1. SrEr₂S₄ (Pnma, #62): DFT-r2SCAN root-mean-square displacement of Sr along one axis at 0 K 0.044 angstrom, root-mean-square displacement of Er along one axis at 0 K 0.034 angstrom, root-mean-square displacement of S along one axis at 0 K 0.051 angstrom
2. cadmium phosphite (R-3, #148): DFT-r2SCAN root-mean-square displacement of Cd along one axis at 0 K 0.040 angstrom, root-mean-square displacement of H along one axis at 0 K 0.132 angstrom, root-mean-square displacement of P along one axis at 0 K 0.045 angstrom, root-mean-square displacement of O along one axis at 0 K 0.063 angstrom
3. NiSbSe (P2₁3, #198): DFT-r2SCAN root-mean-square displacement of Ni along one axis at 0 K 0.042 angstrom, root-mean-square displacement of Sb along one axis at 0 K 0.036 angstrom, root-mean-square displacement of Se along one axis at 0 K 0.040 angstrom
4. KSnSb (P6₃mc, #186): r2SCAN+rVV10 root-mean-square displacement of K along one axis at 0 K 0.069 angstrom, root-mean-square displacement of Sn along one axis at 0 K 0.045 angstrom, root-mean-square displacement of Sb along one axis at 0 K 0.045 angstrom
5. olivine-type Ca₂SnS₄: r2SCAN+rVV10 root-mean-square displacement of Ca along one axis at 0 K 0.055 angstrom, root-mean-square displacement of Sn along one axis at 0 K 0.040 angstrom, root-mean-square displacement of S along one axis at 0 K 0.056 angstrom
6. Sr₂Co(BO₃)₂ (C2/m, #12): r2SCAN+U root-mean-square displacement of Sr along one axis at 0 K 0.040 angstrom, root-mean-square displacement of Co along one axis at 0 K 0.041 angstrom, root-mean-square displacement of B along one axis at 0 K 0.052 angstrom, root-mean-square displacement of O along one axis at 0 K 0.058 angstrom
7. BaSr₁₁Al₄O₁₆F₄ (P422, #89): DFT-r2SCAN root-mean-square displacement of Ba along one axis at 0 K 0.036 angstrom, root-mean-square displacement of Sr along one axis at 0 K 0.040 angstrom, root-mean-square displacement of Al along one axis at 0 K 0.043 angstrom, root-mean-square displacement of O along one axis at 0 K 0.062 angstrom, root-mean-square displacement of F along one axis at 0 K 0.064 angstrom
8. Ba₂TiOF₆ (Cc, #9): DFT-r2SCAN root-mean-square displacement of Ba along one axis at 0 K 0.038 angstrom, root-mean-square displacement of Ti along one axis at 0 K 0.041 angstrom, root-mean-square displacement of O along one axis at 0 K 0.064 angstrom, root-mean-square displacement of F along one axis at 0 K 0.067 angstrom
9. Ca₂OTe (P4/nmm, #129): DFT-r2SCAN root-mean-square displacement of Ca along one axis at 0 K 0.052 angstrom, root-mean-square displacement of O along one axis at 0 K 0.059 angstrom, root-mean-square displacement of Te along one axis at 0 K 0.040 angstrom
10. Ba₂FeScO₅ (P2₁/m, #11): r2SCAN+U root-mean-square displacement of Ba along one axis at 0 K 0.037 angstrom, root-mean-square displacement of Fe along one axis at 0 K 0.038 angstrom, root-mean-square displacement of Sc along one axis at 0 K 0.041 angstrom, root-mean-square displacement of O along one axis at 0 K 0.063 angstrom
11. iron diboride (Pnma, #62): DFT-r2SCAN root-mean-square displacement of Fe along one axis at 0 K 0.031 angstrom, root-mean-square displacement of B along one axis at 0 K 0.055 angstrom
12. ErPdTl (P-62m, #189): DFT-r2SCAN root-mean-square displacement of Er along one axis at 0 K 0.037 angstrom, root-mean-square displacement of Pd along one axis at 0 K 0.041 angstrom, root-mean-square displacement of Tl along one axis at 0 K 0.034 angstrom
13. BaGd₂Sc₂O₇ (P4₂/mnm, #136): DFT-r2SCAN root-mean-square displacement of Ba along one axis at 0 K 0.037 angstrom, root-mean-square displacement of Gd along one axis at 0 K 0.031 angstrom, root-mean-square displacement of Sc along one axis at 0 K 0.039 angstrom, root-mean-square displacement of O along one axis at 0 K 0.059 angstrom
14. cesium tetrachloroaurate(III) (C2/c, #15): r2SCAN+rVV10 root-mean-square displacement of Cs along one axis at 0 K 0.055 angstrom, root-mean-square displacement of Au along one axis at 0 K 0.042 angstrom, root-mean-square displacement of Cl along one axis at 0 K 0.069 angstrom
15. SrIn₂SnO₆ (R-3, #148): DFT-r2SCAN root-mean-square displacement of Sr along one axis at 0 K 0.042 angstrom, root-mean-square displacement of In along one axis at 0 K 0.033 angstrom, root-mean-square displacement of Sn along one axis at 0 K 0.031 angstrom, root-mean-square displacement of O along one axis at 0 K 0.054 angstrom
16. Na2Mg(CO3)2 (R-3): DFT-r2SCAN root-mean-square displacement of Na along one axis at 0 K 0.067 angstrom, root-mean-square displacement of Mg along one axis at 0 K 0.051 angstrom, root-mean-square displacement of C along one axis at 0 K 0.051 angstrom, root-mean-square displacement of O along one axis at 0 K 0.062 angstrom
17. Cd2GeSiAs4 (I-4): r2SCAN+rVV10 root-mean-square displacement of Cd along one axis at 0 K 0.046 angstrom, root-mean-square displacement of Ge along one axis at 0 K 0.042 angstrom, root-mean-square displacement of Si along one axis at 0 K 0.049 angstrom, root-mean-square displacement of As along one axis at 0 K 0.042 angstrom
18. MgSi₂₃ (Pm-3n, #223): DFT-r2SCAN root-mean-square displacement of Mg along one axis at 0 K 0.091 angstrom, root-mean-square displacement of Si along one axis at 0 K 0.049 angstrom
19. La₃MoO₇ (P2₁2₁2₁, #19): r2SCAN+U root-mean-square displacement of La along one axis at 0 K 0.033 angstrom, root-mean-square displacement of Mo along one axis at 0 K 0.032 angstrom, root-mean-square displacement of O along one axis at 0 K 0.060 angstrom
20. CuCrO2 (P63/mmc): r2SCAN+U root-mean-square displacement of Cu along one axis at 0 K 0.048 angstrom, root-mean-square displacement of Cr along one axis at 0 K 0.036 angstrom, root-mean-square displacement of O along one axis at 0 K 0.049 angstrom
21. CdGa₂Cl₈ (C2/m, #12): r2SCAN+rVV10 root-mean-square displacement of Cd along one axis at 0 K 0.052 angstrom, root-mean-square displacement of Ga along one axis at 0 K 0.052 angstrom, root-mean-square displacement of Cl along one axis at 0 K 0.067 angstrom
22. CaBe₂As₂ (P-3m1, #164): DFT-r2SCAN root-mean-square displacement of Ca along one axis at 0 K 0.050 angstrom, root-mean-square displacement of Be along one axis at 0 K 0.072 angstrom, root-mean-square displacement of As along one axis at 0 K 0.039 angstrom
23. monazite-type lead selenate: DFT-r2SCAN root-mean-square displacement of Pb along one axis at 0 K 0.038 angstrom, root-mean-square displacement of Se along one axis at 0 K 0.039 angstrom, root-mean-square displacement of O along one axis at 0 K 0.069 angstrom
24. barium bromate (C2/c, #15): DFT-r2SCAN root-mean-square displacement of Ba along one axis at 0 K 0.040 angstrom, root-mean-square displacement of Br along one axis at 0 K 0.044 angstrom, root-mean-square displacement of O along one axis at 0 K 0.071 angstrom